Computed values

According to LDA+U, ZrTiO4 [I-4m2] has an energy of mixing from TiO2 and ZrO2 in the I41/amd structure of 21.70 meV/atom.